Calculated properties

| Crystal | Symmetry | System | Theory | Net moment [μB/atom] |
|---|---|---|---|---|
| ericlaxmanite (Cu4O(AsO4)2) | - | - | r²SCAN | 0.00 |
| Tl3Cu2CdF9 | P-3m1 | - | r²SCAN | 0.13 |
| HgPu2O2 | I4/mmm | - | r²SCAN | 0.00 |
| FeBi2PbO6 | R3 | R3 order with 29% unlike pairs | r²SCAN | 0.42 |